We ran r²SCAN+U shifted to the HSE06 gap on the lanthanum nickel cobalt oxide La2NiCoO6 in P2_1/c, #14 and found that its computed offset of the absorption onset above the band gap is 0.72 eV, its direct absorption onset at α = 10 μm⁻¹ is 1.99 eV, its α_dir(589 nm) is 71 per μm and its limiting efficiency of a 0.5-micrometre-thick solar cell based on the direct absorption spectrum is 13.4 %. We ran r²SCAN on a (001) slab of CuIn3Li2Pd2Ti3 in I-4m2, #119 (remark: may be polar) and found that its E_surf is 1.6 J m⁻². We ran r²SCAN on Na2MnPuS4 in P2/m and found that its splitting between the top valence band and the next same-spin band is 0.26 eV. When Hf3S5Se in Cm is calculated with r²SCAN (remark: doubtful), the electron band mass is 0.59 m_0.